Calculated properties

At the r²SCAN level, RaRuTeO₆ in P312, no. 149 shows an electrons per atom (filled shells, Ru 4d) of 5.8, a band centre from the valence band top (filled shells, Ru 4d) of -3.70 eV, an electrons per atom (filled shells, Te 5s) of 0.8, a band centre from the valence band top (filled shells, Te 5s) of -10.72 eV, an electrons per atom (filled shells, Te 5p) of 1.3 and a band centre from the valence band top (filled shells, Te 5p) of -6.90 eV.